First-principles data

r2SCAN predicts that La3Rh8Sn (No. 160) has a number of electrons in occupied 5s states per Sn atom of 1.5, an EF-referenced center of mass of the occupied Sn 5s partial DOS of -7.26 eV, a number of electrons in occupied 5p states per Sn atom of 2.3 and an EF-referenced center of mass of the occupied Sn 5p partial DOS of -3.52 eV. r2SCAN predicts that WNiPd (Cmcm) has a number of electrons in occupied 5d states per W atom of 5.0, an EF-referenced center of mass of the occupied W 5d partial DOS of -3.24 eV, a number of electrons in occupied 3d states per Ni atom of 8.8, an EF-referenced center of mass of the occupied Ni 3d partial DOS of -2.49 eV, a number of electrons in occupied 4d states per Pd atom of 9.2 and an EF-referenced center of mass of the occupied Pd 4d partial DOS of -3.94 eV. r2SCAN gives CoFeHfSc (No. 216) a number of electrons in occupied 3d states per Co atom of 7.9 and an EF-referenced center of mass of the occupied Co 3d partial DOS of -1.98 eV. r2SCAN+rVV10 gives C12H10N2PtS2 (No. 15) a number of electrons in occupied 2p states per C atom of 2.5, a normalized first moment of the occupied C 2p projected density of states about the VBM of -6.02 eV, a number of electrons in occupied 3p states per S atom of 4.3 and a normalized first moment of the occupied S 3p projected density of states about the VBM of -3.34 eV. r2SCAN gives Ga2GeNi5 (No. 139) a number of electrons in occupied 3d states per Ni atom of 8.9, an EF-referenced center of mass of the occupied Ni 3d partial DOS of -2.06 eV, a number of electrons in occupied 4s states per Ga atom of 1.0, an EF-referenced center of mass of the occupied Ga 4s partial DOS of -8.03 eV, a number of electrons in occupied 4p states per Ga atom of 2.5 and an EF-referenced center of mass of the occupied Ga 4p partial DOS of -4.94 eV. r2SCAN gives LiO6TaY2 (No. 146) a number of electrons in occupied 4d states per Y atom of 1.2, a normalized first moment of the occupied Y 4d projected density of states about the VBM of -2.29 eV, a number of electrons in occupied 5d states per Ta atom of 2.3, a normalized first moment of the occupied Ta 5d projected density of states about the VBM of -3.19 eV, a number of electrons in occupied 2p states per O atom of 5.0 and a normalized first moment of the occupied O 2p projected density of states about the VBM of -1.63 eV. r2SCAN+rVV10 predicts that C20H18N4O15P2V4 (No. 2) has a number of electrons in occupied 2p states per N atom of 3.4, a normalized first moment of the occupied N 2p projected density of states about the VBM of -5.19 eV, a number of electrons in occupied 1s states per H atom of 0.6, a normalized first moment of the occupied H 1s projected density of states about the VBM of -6.81 eV, a number of electrons in occupied 3d states per V atom of 3.0 and a normalized first moment of the occupied V 3d projected density of states about the VBM of -4.49 eV. r2SCAN gives Ca4PRh (No. 123) a number of electrons in occupied 4d states per Rh atom of 9.1, an EF-referenced center of mass of the occupied Rh 4d partial DOS of -1.86 eV, a number of electrons in occupied 3p states per P atom of 5.0 and an EF-referenced center of mass of the occupied P 3p partial DOS of -2.82 eV. r2SCAN gives Gd2PdSi3 (No. 191) a number of electrons in occupied 3p states per Si atom of 2.9 and an EF-referenced center of mass of the occupied Si 3p partial DOS of -3.52 eV. r2SCAN gives AgAu2In (No. 225) a number of electrons in occupied 5d states per Au atom of 9.7, an EF-referenced center of mass of the occupied Au 5d partial DOS of -4.77 eV, a number of electrons in occupied 4d states per Ag atom of 9.8, an EF-referenced center of mass of the occupied Ag 4d partial DOS of -4.81 eV, a number of electrons in occupied 5s states per In atom of 1.4 and an EF-referenced center of mass of the occupied In 5s partial DOS of -6.24 eV. r2SCAN gives YZnIn (P63mc) a number of electrons in occupied 5p states per In atom of 2.9 and an EF-referenced center of mass of the occupied In 5p partial DOS of -2.19 eV. r2SCAN predicts that C3Sc3Si (No. 63) has a number of electrons in occupied 3d states per Sc atom of 1.7, a number of electrons in occupied 3p states per Si atom of 2.5, a number of electrons in occupied 2p states per C atom of 3.6 and an EF-referenced center of mass of the occupied C 2p partial DOS of -2.49 eV. r2SCAN gives monazite-type bismuth phosphate a number of electrons in occupied 6s states per Bi atom of 1.9, a normalized first moment of the occupied Bi 6s projected density of states about the VBM of -7.85 eV, a number of electrons in occupied 6p states per Bi atom of 1.2, a normalized first moment of the occupied Bi 6p projected density of states about the VBM of -4.34 eV, a number of electrons in occupied 3p states per P atom of 1.0 and a normalized first moment of the occupied P 3p projected density of states about the VBM of -5.01 eV. r2SCAN predicts that B2GeV5 (No. 140) has a number of electrons in occupied 2p states per B atom of 2.7 and an EF-referenced center of mass of the occupied B 2p partial DOS of -3.44 eV. r2SCAN gives YPd6In5 (Cmmm) a number of electrons in occupied 5p states per In atom of 2.1 and an EF-referenced center of mass of the occupied In 5p partial DOS of -3.56 eV. r2SCAN predicts that B3Ba5BrO9 (No. 20) has a number of electrons in occupied 5p states per Ba atom of 5.9, a normalized first moment of the occupied Ba 5p projected density of states about the VBM of -10.88 eV, a number of electrons in occupied 2p states per B atom of 1.1, a normalized first moment of the occupied B 2p projected density of states about the VBM of -3.78 eV, a number of electrons in occupied 2p states per O atom of 5.2 and a normalized first moment of the occupied O 2p projected density of states about the VBM of -2.24 eV. r2SCAN gives Cs3Mo2O6F3 (P63/mmc) a number of electrons in occupied 5p states per Cs atom of 6.0, a normalized first moment of the occupied Cs 5p projected density of states about the VBM of -5.48 eV, a number of electrons in occupied 4d states per Mo atom of 3.4, a normalized first moment of the occupied Mo 4d projected density of states about the VBM of -3.16 eV, a number of electrons in occupied 2p states per O atom of 4.7 and a normalized first moment of the occupied O 2p projected density of states about the VBM of -1.30 eV. r2SCAN+U gives Br6K2TlU (No. 12) a number of electrons in occupied 5f states per U atom of 3.2, a normalized first moment of the occupied U 5f projected density of states about the VBM of -0.19 eV, a number of electrons in occupied 4p states per Br atom of 5.5 and a normalized first moment of the occupied Br 4p projected density of states about the VBM of -3.36 eV. r2SCAN+U predicts that FeIn2O4 (No. 141) has a number of electrons in occupied 2p states per O atom of 5.0 and a normalized first moment of the occupied O 2p projected density of states about the VBM of -3.82 eV. r2SCAN gives AgGa4IrY2 (No. 38) a number of electrons in occupied 4d states per Y atom of 2.1, an EF-referenced center of mass of the occupied Y 4d partial DOS of -2.52 eV, a number of electrons in occupied 5d states per Ir atom of 8.0, an EF-referenced center of mass of the occupied Ir 5d partial DOS of -2.52 eV, a number of electrons in occupied 4d states per Ag atom of 9.6 and an EF-referenced center of mass of the occupied Ag 4d partial DOS of -5.73 eV. r2SCAN gives La3Y (C2/m) a number of electrons in occupied 5d states per La atom of 2.4, an EF-referenced center of mass of the occupied La 5d partial DOS of -0.92 eV, a number of electrons in occupied 4f states per La atom of 0.1, an EF-referenced center of mass of the occupied La 4f partial DOS of -0.57 eV, a number of electrons in occupied 4d states per Y atom of 1.8 and an EF-referenced center of mass of the occupied Y 4d partial DOS of -0.86 eV. r2SCAN+rVV10 predicts that Sr2C2I (P-1) has a number of electrons in occupied 2p states per C atom of 3.4, an EF-referenced center of mass of the occupied C 2p partial DOS of -4.72 eV, a number of electrons in occupied 5p states per I atom of 5.7 and an EF-referenced center of mass of the occupied I 5p partial DOS of -5.47 eV. r2SCAN+U+rVV10 gives CaCl5CsMn (No. 15) a number of electrons in occupied 5p states per Cs atom of 6.0, a normalized first moment of the occupied Cs 5p projected density of states about the VBM of -6.12 eV, a number of electrons in occupied 3d states per Mn atom of 5.2, a normalized first moment of the occupied Mn 3d projected density of states about the VBM of -2.35 eV, a number of electrons in occupied 3p states per Cl atom of 5.7 and a normalized first moment of the occupied Cl 3p projected density of states about the VBM of -1.59 eV. r2SCAN gives Sn6Ti6Zr (No. 191) a number of electrons in occupied 4d states per Zr atom of 3.1, an EF-referenced center of mass of the occupied Zr 4d partial DOS of -1.60 eV, a number of electrons in occupied 3d states per Ti atom of 3.0, an EF-referenced center of mass of the occupied Ti 3d partial DOS of -1.52 eV, a number of electrons in occupied 5s states per Sn atom of 1.4 and an EF-referenced center of mass of the occupied Sn 5s partial DOS of -7.54 eV.